formula	space group	functional	result
SmAlO3 perovskite	-	B3LYP	unit-cell volume (Z = 4) 214.2 Å³
LiAg3TiTe4	P-43m	r2SCAN+rVV10	unit-cell volume (9 atoms) 261.1 Å³; volume per atom 29.01 Å³
cristobalite-type GeO2	P41212	PBE+D3(BJ)	unit-cell volume (Z = 4) 175.0 Å³
Na6NP	P-6m2	GGA-PBEsol	unit-cell volume (8 atoms) 159.1 Å³; volume per atom 19.89 Å³
RuCo5	C2/m	PET-OMat-S (machine-learned potential)	unit-cell volume (Z = 2) 137.3 Å³
AuAgIn3	C2	MACE-MPA-0 (machine-learned potential)	unit-cell volume 484.0 Å³; number of atoms in the cell 20
Hg2I4BrCl	P1	DFT-LDA	unit-cell volume (8 atoms) 277.8 Å³
CdInPTe	R3m	r2SCAN+rVV10	unit-cell volume (hexagonal axes, 12 atoms) 354.8 Å³; volume per atom 29.57 Å³
InGaO3	R3c	GGA-PBE	unit-cell volume (hexagonal axes) 345.5 Å³; number of atoms in the cell 30
NaCuCl2	P3m1	MACE-MPA-0 (machine-learned potential)	unit-cell volume (4 atoms) 99.21 Å³
Na4AgI5	R-3m	r²SCAN	unit-cell volume (hexagonal axes) 978.1 Å³; number of formula units Z 3
Ta4Pt5Pd	P4/mmm	r2SCAN+rVV10	unit-cell volume (Z = 1) 158.0 Å³; volume per atom 15.80 Å³
AuZn2	I4/mmm	GGA-PBEsol	unit-cell volume 89.87 Å³; number of formula units Z 2
Ba3PdO4	Pnma	r2SCAN+rVV10	unit-cell volume 570.9 Å³; number of atoms in the cell 32
V7Al	R-3m	r²SCAN	unit-cell volume (hexagonal axes, Z = 6) 654.7 Å³
Sr2Ga2TaNbO10	P-1	SevenNet-0 (machine-learned potential)	unit-cell volume 226.6 Å³; number of atoms in the cell 16
Ti3MoWAl	I4/mmm	GGA-PBEsol	unit-cell volume (24 atoms) 376.1 Å³
CuAuF4	C2/m	vdW-DF2	unit-cell volume (Z = 2) 179.6 Å³; volume per atom 14.97 Å³
ScHf4N5	R-3m	r²SCAN	unit-cell volume (hexagonal axes, 30 atoms) 346.2 Å³
Sc2O3	R-3c	PET-MAD-S 1.6 (machine-learned potential)	unit-cell volume (hexagonal axes, Z = 6) 349.8 Å³; volume per atom 11.66 Å³
TlAgMgCdSe4	P-42c	r²SCAN	unit-cell volume (Z = 2) 453.6 Å³; volume per atom 28.35 Å³
Y3Cu2Au	P4/mmm	HSE	unit-cell volume 132.2 Å³; number of atoms in the cell 6
Rb2PrUS4	P2/m	r2SCAN+rVV10	unit-cell volume 232.6 Å³; number of atoms in the cell 8
rock salt SnSe	Fm-3m	r²SCAN	unit-cell volume 217.6 Å³; number of formula units Z 4
SnTe	Pnma	rev-vdW-DF2	unit-cell volume 257.0 Å³; number of formula units Z 4; volume per atom 32.13 Å³
SnS2	Fd-3m	DFT-LDA	unit-cell volume 1076 Å³; number of atoms in the cell 48
InAl3P2As2	Cm	GGA-PBEsol	unit-cell volume 364.3 Å³; number of formula units Z 2
Li4AlRh3O8	R-3m	r²SCAN	unit-cell volume (hexagonal axes) 435.4 Å³; number of formula units Z 3; volume per atom 9.070 Å³
Cd4S2SeTe	I-42m	PET-MAD-S 1.6 (machine-learned potential)	unit-cell volume 456.0 Å³; number of formula units Z 2
IrO3	R-3c	GGA-PBEsol	unit-cell volume (hexagonal axes) 253.9 Å³; number of atoms in the cell 24
Ni6SiSb	P4/mmm	HISS	unit-cell volume (Z = 1) 89.74 Å³
TiWRuC	P-6m2	DFT-LDA	unit-cell volume 97.27 Å³; number of atoms in the cell 8; volume per atom 12.16 Å³